Calculated properties

Compound & Space group & Method & R at λ = 450 nm [%] & R at λ = 550 nm [%] & R at λ = 633 nm [%] & R at λ = 650 nm [%] \\
\hline
ZrRh$_2$Pd & P4/mmm & r2SCAN & 57 & 54 & 46 & 46 \\